Calculated properties

Within r2SCAN, La1 Mg1 Ni1 Si2 (I-4m2) (using the MgLaPdSi2 cell parameters) is found to have a computed E_gap of 0.00 eV.
BiMgZnInO6 (R3) was studied in HSE06, where its computed E_gap equals 2.34 eV.